1. Co2VO5 in C2/m: r²SCAN+U site magnetic moment (max.) 2.84 μ_B, magnetization 0.78 T
2. filled skutterudite LaRu<sub>4</sub>Sb<sub>12</sub>, dilute Pd impurity: DFT (r2SCAN) (remark: it replaces Ru) dissolution enthalpy under solute-saturated conditions -0.69 eV, relaxation volume ΔV<sub>rel</sub> 3.5 Å³ per solute atom
3. CaV3Sb4 in Fmmm: DFT (r2SCAN) largest on-site spin moment (sphere-integrated) 1.75 μ_B
4. perovskite HoGaO<sub>3</sub>: DD-r²SCANH (remark: 4f levels left out) calculated E<sub>gap</sub> 7.0 eV
5. Ni<sub>2</sub>MnGa in I4/mmm, no. 139: DFT (r2SCAN) reflectivity (450 nm) 44 %, reflectivity (550 nm) 49 %, reflectivity (633 nm) 46 %, reflectivity (650 nm) 47 %
6. LaUO4 in R-3m: r²SCAN+U modulus of the U atomic spin moment with SO coupling 0.80 μ_B
7. SrGeV<sub>2</sub>O<sub>8</sub> in C2/c, no. 15: DFT (r2SCAN) mean onsite force constant of the strontium atoms 90 N/m, mean onsite force constant of the germanium atoms 394 N/m, mean onsite force constant of the vanadium atoms 811 N/m, mean onsite force constant of the oxygen atoms 265 N/m
8. PtS (platinum monosulfide) in P4<sub>2</sub>/mmc, no. 131: r²SCAN with spin–orbit coupling (remark: The undoped crystal's own electrons and holes change the coefficient by 10 μV/K or more up to 10¹⁸ per cm³ at 600 K and up to 10¹⁹ at 900 K, and the second set's often at heavier doping and lower temperature too. Those values, of which some even have their sign reversed, hang on the gap, and on giving electrons and holes the same relaxation time. r2SCAN usually makes a gap too narrow. HSE06 gives these bands a gap of 1.48 eV) intrinsic conductivity per unit relaxation time (σ/τ) at T = 600 K 0.0090 ×10¹⁸ per Ω m s, intrinsic conductivity per unit relaxation time (σ/τ) at T = 900 K 0.19 ×10¹⁸ per Ω m s
9. K<sub>2</sub>Hg<sub>7</sub> in P-3m1, no. 164, (10-11) surface plane, terminated by half a plane of K, with Hg beneath: DFT (r2SCAN) outward displacement of the outermost K atoms relative to the slab centre -0.21 angstrom
10. ordered Ga<sub>0.75</sub>Al<sub>0.25</sub>P<sub>0.25</sub>Sb<sub>0.75</sub> in Pmm2, no. 25: DFT (r2SCAN) wavenumber of the lowest-lying optical phonon at the Brillouin zone centre (negative if imaginary) 54.01 cm⁻¹
11. CaAlCl<sub>5</sub> in C2/c, no. 15: r²SCAN+rVV10 effective electron mass in the b direction 0.50 m_0, electron effective mass perpendicular to the bc plane 0.50 m_0, electron m* (∥ c) 0.62 m_0
12. Ge<sub>2</sub>Se<sub>3</sub> in R-3m, no. 166, at T = 300 K: r²SCAN+rVV10 median group velocity v<sub>g</sub> of the heat carriers in the direction of maximum thermal conductivity 1.7 km s⁻¹, median lifetime of the phonons responsible for heat conduction along the easiest heat-flow direction 4.2 ps
13. orthorhombic antimony trisulfide (100)/trigonal CaMg<sub>2</sub>Sb<sub>2</sub>(0001) interface: r²SCAN+rVV10 separation work 0.51 J/m², minimum distance across the interface d<sub>min</sub> 2.49 angstrom, interfacial dipole 0.46 eV
14. Ti<sub>4</sub>Rh<sub>5</sub>Al in P4/mmm, no. 123: DFT (r2SCAN) plasma frequency ω<sub>p</sub> 4.26 eV, Fermi-surface rms average of v<sub>F</sub> 3.15 ×10⁵ m/s, λ × ρ<sub>0</sub> 9.62 ×10⁻¹⁶ Ω m², minimum unscreened plasma frequency 3.93 eV, maximum plasma frequency 4.86 eV, resistivity scaling figure of merit ρλ for the best axis 8.61 ×10⁻¹⁶ Ω m²
15. C16H22STi in P-1: r²SCAN+rVV10 average partial charge on titanium by Bader partitioning 1.85 e, average partial charge on carbon by Bader partitioning -0.14 e, average partial charge on hydrogen by Bader partitioning 0.04 e, average partial charge on sulfur by Bader partitioning -0.47 e
16. tetragonal As1 Br5 Rb2 in I4mm: r²SCAN+rVV10 per-atom electron population of the occupied Rb(4p) states 6.0, mean energy of the filled rubidium 4p states measured from the valence band edge -9.64 eV, per-atom electron population of the occupied As(4s) states 1.9, mean energy of the filled arsenic 4s states measured from the valence band edge -9.60 eV, per-atom electron population of the occupied As(4p) states 2.5, per-atom electron population of the occupied Br(4p) states 5.4
17. La<sub>4</sub>RhO<sub>7</sub> in C2/m, no. 12: DFT (r2SCAN) normalized volume derivative of the magnetic moment, (V/M)(dM/dV) 0.14, hydrostatic bulk modulus 119 GPa
18. Hf6TaIn5 in Cmmm: DFT (r2SCAN) L* value 77, CIE 1976 a* coordinate 0.00, CIELAB yellow-blue coordinate b* 1, colour coordinate C* (CIELAB) 1
19. Mg5Al2 in Ibam: DFT (r2SCAN) electronic density of states at the Fermi level N(E<sub>F</sub>) 0.37 per eV per atom
20. ordered ZrRhSb<sub>0.25</sub>As<sub>0.75</sub> in P-43m, no. 215, ε_[001] = -2.25%, uniaxial: GLLB-SC calculated E<sub>gap</sub> 1.4 eV
21. AuSnS<sub>2</sub> in R-3m, no. 166: r²SCAN+rVV10 per-atom electron population of the occupied Au(5d) states 9.5, barycentre of the filled part of the Au 5d band referenced to the Fermi energy -3.95 eV, per-atom electron population of the occupied Sn(5s) states 1.6, barycentre of the filled part of the Sn 5s band referenced to the Fermi energy -6.71 eV, per-atom electron population of the occupied Sn(5p) states 1.8, per-atom electron population of the occupied S(3p) states 4.6
22. Y<sub>3</sub>PtAl<sub>3</sub>Ge<sub>2</sub> in P-62m, no. 189: HISS+SOC calculated E<sub>gap</sub> 0.0 eV
23. Zr2Si on ZnO(0001): r²SCAN with HSE06 band edges (remark: this method failed its lab check) n-type Schottky barrier -0.39 eV, p-type Schottky barrier 2.89 eV
24. Cs<sub>2</sub>AcNpSe<sub>4</sub> in P2/m, no. 10: r²SCAN+rVV10 distance between the nearest neptunium and selenium atoms 2.98 angstrom, distance between the nearest actinium and selenium atoms 3.10 angstrom, distance between the nearest cesium and selenium atoms 3.58 angstrom